compound; symmetry; theory; magnetic moment [μB per formula unit]
Ge7Si6Sn2; C2221; r²SCAN+rVV10; 0.00